{"compound": "ZrTiTa₂Co₂", "space_group": "Cmmm, #65", "system": "superlattice period 1 + 1", "method": "PBEsol+DMFT", "remark": "doubtful: the k-mesh, or the interpolation on it, may be too coarse", "electronic specific heat coefficient [mJ/(mol K²)]": 14.118}
{"compound": "CoNiCu₃", "space_group": "Imm2, #44", "method": "PBEsol+DMFT", "electronic specific heat coefficient [mJ/(mol K²)]": 66.95}
{"compound": "Ni3Ga", "space_group": "Pm-3m", "measured": "Sommerfeld coefficient 24 mJ/(mol K²) (Cu3Au type)", "method": "PBEsol+DMFT", "electronic specific heat coefficient [mJ/(mol K²)]": 23.532}
{"compound": "Ni₂AuZn", "space_group": "Pmmn, #59", "system": "(100) face, 4.2 Å slab", "method": "PBEsol+DMFT", "electronic specific heat coefficient [mJ/(mol K²)]": 34.880}
{"compound": "Fe₂AlGe", "space_group": "P4/mmm, #123", "method": "PBEsol+DMFT", "electronic specific heat coefficient [mJ/(mol K²)]": 13.172}
{"compound": "HfTiSi", "space_group": "P4/nmm, #129", "method": "PBEsol+DMFT", "electronic specific heat coefficient [mJ/(mol K²)]": 7.404}
{"compound": "Ni₂AsSe₂", "system": "2D slab, 2L, θ = 180°, Se atop As", "method": "PBEsol+DMFT", "electronic specific heat coefficient [mJ/(mol K²)]": 7.280}
{"compound": "V₃N₂", "space_group": "R3̄c, #167", "system": "(0001) face, 7.1 Å slab", "method": "PBEsol+DMFT", "electronic specific heat coefficient [mJ/(mol K²)]": 17.760}
{"compound": "PdTeI₂", "space_group": "P2₁/m, #11", "system": "strained +2.25% in shear between [100] and [010]", "method": "PBEsol+DMFT", "electronic specific heat coefficient [mJ/(mol K²)]": 0.616}
{"compound": "Ta₅Nb₃", "space_group": "Im3̄m, #229", "method": "PBEsol+DMFT", "electronic specific heat coefficient [mJ/(mol K²)]": 26.264}
{"compound": "Zr₃Ag₂PdAl₃", "space_group": "P6̄2m, #189", "system": "lattice parameters set to Zr₃Rh₂PdAl₃ values", "method": "PBEsol+DMFT", "electronic specific heat coefficient [mJ/(mol K²)]": 9.783}
{"compound": "Ni₂Se₃", "space_group": "R3̄c, #167", "system": "(0001) face, 5.2 Å slab", "method": "PBEsol+DMFT", "electronic specific heat coefficient [mJ/(mol K²)]": 22.500}
{"compound": "LaPt₂PdSi₂", "space_group": "P3̄m1, #164", "method": "PBEsol+DMFT", "electronic specific heat coefficient [mJ/(mol K²)]": 6.780}
{"compound": "ScRhAu₂", "space_group": "I4/mmm, #139", "method": "PBEsol+DMFT", "electronic specific heat coefficient [mJ/(mol K²)]": 2.908}
{"compound": "PtNi₅", "space_group": "P6̄m2, #187", "system": "+1.5% isotropic strain within the (0001) plane", "method": "PBEsol+DMFT", "electronic specific heat coefficient [mJ/(mol K²)]": 157.20}
{"compound": "RuIr₃", "space_group": "Pmmm, #47", "method": "PBEsol+DMFT", "electronic specific heat coefficient [mJ/(mol K²)]": 8.964}